Ba2SrCu2HgO6 (space group P4/mmm, no. 123) / r2SCAN+U / volume 16.6 Å³/atom
Mg2CdO3 (space group P-3m1, no. 164), oxygen self-interstitial (O_i), in the growth limit that most favours this defect / r2SCAN with HSE06 band edges / formation energy with Fermi level at valence band top (charge 0) 2.86 eV / formation energy with Fermi level at valence band top (charge -1) 7.18 eV / formation energy with Fermi level at valence band top (charge -2) 10.66 eV
CmBr2 (space group P63/mmc, no. 194) / r2SCAN+rVV10 / mean Bader charge (Cm) 1.36 e / mean Bader charge (Br) -0.68 e
Ta3V3Pt2 (space group R32, no. 155) / DFT (r2SCAN) / mean Bader charge (Ta) 0.71 e / mean Bader charge (V) 0.79 e / mean Bader charge (Pt) -2.24 e